DFT results

Na$_3$OsO$_6$H$_2$ (#11); r²SCAN; formation energy from the elements -1.46 eV atom⁻¹
NiBa$_4$O$_5$ (#87); r²SCAN; density 6.16 g/cc; decomposition energy (negative if stable) 250 meV/atom; atomisation energy per atom 4.93 eV atom⁻¹